{"formula": "CaLa2BiO6", "sg": "R3", "xc": "DFT-r2SCAN", "pressure coefficient of the band gap dE_g/dP [meV/GPa]": 0.4, "calculated change in band gap per unit volumetric strain [eV]": -0.03, "calculated logarithmic volume derivative of the minimum direct bandgap [eV]": -0.37, "fractional change in magnetic moment per fractional change in volume": 0.21, "hydrostatic bulk modulus [GPa]": 86.9}
{"formula": "C14H8CuF4N4O4", "sg": "P-1", "xc": "r2SCAN+rVV10", "B0 [GPa]": 17}
{"formula": "ZnAl2S4", "sg": "I-42m", "xc": "DFT-r2SCAN", "energy offset between the first and second valence bands [eV]": 0.00}
{"formula": "La2Rh2Al3", "sg": "C2/m", "xc": "DFT-r2SCAN", "Vzz at the La nucleus [×10²¹ V/m²]": -14.9, "electric field gradient asymmetry η at the lanthanum nucleus": 0.66, "magnitude of e²qQ/h at the La site [MHz]": 74.1, "maximum lanthanum nuclear quadrupole resonance (NQR) frequency [MHz]": 15.2, "Vzz at the Rh nucleus [×10²¹ V/m²]": 12.0, "electric field gradient asymmetry η at the rhodium nucleus": 0.32}
{"formula": "β-Ga2O3", "case": "Pd_i defect", "xc": "DD-RSH-CAM", "remark": "further charges may be stable", "(+2/+4) CTL above the VBM [eV]": 2.00, "(+2/+4) CTL below the CBM [eV]": 3.73, "(+1/+2) CTL above the VBM [eV]": 2.99, "(+1/+2) CTL below the CBM [eV]": 2.74, "(0/+1) CTL above the VBM [eV]": 4.07, "donor ionization energy (0/+1) [eV]": 1.65}
{"formula": "Rb2AuH", "sg": "Cmcm", "xc": "r2SCAN+rVV10", "pressure coefficient of the band gap dE_g/dP [meV/GPa]": -83.8, "calculated change in band gap per unit volumetric strain [eV]": 1.26, "calculated logarithmic volume derivative of the minimum direct bandgap [eV]": 1.26, "hydrostatic bulk modulus [GPa]": 15.0}
{"formula": "Rb3NaAu2Bi2", "sg": "Pm", "xc": "DFT-HSE06", "calculated minimum vertical gap between the valence and conduction bands [eV]": 1.14, "calculated band gap with SOC [eV]": 0.75, "calculated smallest same-k valence-to-conduction gap with SOC [eV]": 1.06}
{"formula": "Cu3BiSe4", "sg": "P-43m", "xc": "r2SCAN-L", "DOS within ~0.2 eV of EF [states/eV per atom]": 0.694}
{"formula": "Pd19Ga2Te30Br6", "sg": "P-1", "case": "(001) surface", "xc": "r2SCAN+rVV10", "E_vac − EF [eV]": 6.06}
{"formula": "CsKPuBr6", "sg": "Cc", "xc": "r2SCAN+U", "magnetization M [μB/atom]": 0.44}
{"formula": "Lu6WO12", "sg": "R-3", "xc": "r2SCAN shifted to the HSE06 gap", "refractive index in the long-wavelength limit": 2.05, "ε∞": 4.21, "index of refraction at 589 nm": 2.10, "long-wavelength refractive-index anisotropy": 0.033, "Δn(589 nm)": 0.034, "Abbe value": 33}
{"formula": "ZrMoO5", "sg": "C2/c", "xc": "DFT-r2SCAN", "hull distance [meV atom⁻¹]": 88, "cohesive energy [eV per atom]": 6.35, "density ρ [g/cm^3]": 3.84}
{"formula": "alpha-Mg3Sb2", "case": "ε_[0001] = +1%, uniaxial", "xc": "GLLB-SC", "calculated band gap [eV]": 1.09, "experiment": "unstrained Mg3Sb2 (α, P-3m1): band gap 0.82 eV (298 K)"}
{"formula": "SrAlIrO6", "sg": "P312", "xc": "DFT-r2SCAN", "density ρ [g/cm^3]": 5.64}
{"formula": "NaBr·2H2O", "sg": "P21/c", "case": "holes in the valence band", "xc": "r2SCAN + spin-orbit coupling", "remark": "The holes are so heavy that they may hop rather than move in bands, which the calculation assumes", "peak τ-scaled power factor σS²/τ at 300 K [×10¹⁰ W/(m K² s)]": 3.0, "peak τ-scaled power factor σS²/τ at 600 K [×10¹⁰ W/(m K² s)]": 2.9, "peak τ-scaled power factor σS²/τ at 900 K [×10¹⁰ W/(m K² s)]": 3.0}
{"formula": "Y4RuAu3", "sg": "P4/mmm", "xc": "DFT-r2SCAN", "interband contribution to ε2 at 0.5 eV": 63, "interband contribution to ε2 at 0.75 eV": 37, "interband contribution to ε2 at 1 eV": 22, "interband contribution to ε2 at 1.25 eV": 15, "interband contribution to ε2 at 1.5 eV": 11, "interband contribution to ε2 at 2 eV": 11}
{"formula": "C16H6O10V2", "sg": "I4122", "xc": "r2SCAN+rVV10", "calculated minimum vertical gap between the valence and conduction bands [eV]": 0.13}
{"formula": "ZrNi3Ge2 (10-10) surface", "sg": "P63/mmc", "case": "thickness t = 3.4 Å", "xc": "DFT-r2SCAN", "DOS within ~0.2 eV of EF [states/eV per atom]": 0.788}
{"formula": "Tl3Sc(BO3)2", "sg": "P-3m1", "xc": "DFT-r2SCAN", "in-plane electron effective mass m*ab [m₀]": 0.76, "electron effective mass along [001] [m₀]": 0.62}
{"formula": "NaLi2VBr6", "sg": "R3", "xc": "DFT-HSE06", "calculated band gap [eV]": 2.55}
{"formula": "InAl3As4", "sg": "P-43m", "xc": "DFT-r2SCAN", "powder d_eff [pm/V]": 33.8, "maximum second-order NLO coefficient d for co-polarized fundamental and SH waves [pm/V]": 46.2, "refraction index": 2.998, "Miller's rule coefficient Δ [pm/V]": 0.066}
{"formula": "TiVN2", "sg": "P4/mmm", "case": "dilute Rh impurity", "xc": "DFT-r2SCAN", "remark": "it replaces V; with a chemical potential of -1.68 eV for the replaced atom", "enthalpy of dissolution of the solute from its elemental form [eV]": 2.60}
{"formula": "PdZr2S4", "sg": "Fd-3m", "xc": "DFT-r2SCAN", "solar absorptance at zero transmittance [%]": 59, "visible transmittance T_vis at a film thickness of 10 nm [%]": 38, "interband ε2 averaged over 800–2500 nm": 13}
{"formula": "BaAlSn3", "sg": "I4mm", "xc": "DFT-r2SCAN", "magnitude of e²qQ/h at the Al site [MHz]": 1.48, "maximum aluminum nuclear quadrupole resonance (NQR) frequency [MHz]": 0.445}
{"formula": "BiSb3Te6", "sg": "R-3m", "case": "Te_Sb defect, at the allowed chemical potentials that minimize its formation energy", "xc": "r2SCAN+rVV10 with HSE06 band edges", "remark": "further charges may be stable", "E_form (EF at midgap) [eV]": 0.66}
{"formula": "Ba2Sr3Sb4", "sg": "P21/c", "case": "121Sb Mössbauer resonance", "xc": "r2SCAN+rVV10", "site-averaged isomer shift δIS (rel. to InSb) [mm/s]": 1.01}
{"formula": "V5MnFe4", "sg": "P4/mmm", "xc": "DFT-PBEsol", "DOS within ~0.2 eV of EF [states/eV per atom]": 1.193, "maximum site-projected spin moment [μ_B]": 0.932, "magneto-crystalline anisotropy energy per atom (positive values indicate an easy axis) [meV atom⁻¹]": 0.000, "magnetocrystalline anisotropy energy per unit volume (positive values favor an easy axis) [MJ/m³]": 0.006, "μ_orb of the most magnetic element [μ_B]": 0.013, "Hill-averaged shear modulus GH [GPa]": 76.09}
{"formula": "Pb2P2Se6", "sg": "P21/c", "xc": "r2SCAN+rVV10", "elastic tensor component C11 [GPa]": 50.7, "elastic tensor component C12 [GPa]": 26.0, "elastic tensor component C13 [GPa]": 27.1, "elastic tensor component C22 [GPa]": 48.4, "elastic tensor component C23 [GPa]": 32.4, "elastic tensor component C33 [GPa]": 54.5}
{"formula": "rutile SnO2", "case": "H_O defect, at the allowed chemical potentials that minimize its formation energy", "xc": "r2SCAN with HSE06 band edges", "remark": "further charges may be stable", "E_form (EF at midgap) [eV]": 0.63}
{"formula": "Sc17CO6N10", "sg": "C2/m", "xc": "DFT-r2SCAN", "formation energy [eV per atom]": -2.54}
{"formula": "WO(P2O7)", "sg": "C2/m", "case": "Cl_O defect, 4i site at (0.01, 0, 0.76), under the growth conditions most favorable for the defect", "xc": "r2SCAN+rVV10 with HSE06 band edges", "remark": "further charges may be stable", "E_form (EF at midgap) [eV]": -0.57}
{"formula": "CaIn2P2", "sg": "R-3m", "xc": "DFT-HSE06", "calculated band gap [eV]": 1.09}